Compound & Symmetry & Functional & Result \\
\hline
orthorhombic ZnHf₇ & #35 & DFT-r2SCAN & cell volume V 341.8 Å³; number of formula units Z 2 \\
wurtzite HgS & - & rSCAN & unit cell volume (4 atoms) 105.1 Å³; volume per atom 26.27 Å³ \\